DFT results

LaBe2H7 [Pa-3] | HISS | computed Eg (HISS): 4.92 eV | computed Eg^dir − Eg (HISS): 0.21 eV
Rb3BN2 [C2/c, #15] | HISS | computed Eg (HISS): 3.13 eV | computed Eg^dir − Eg (HISS): 0.06 eV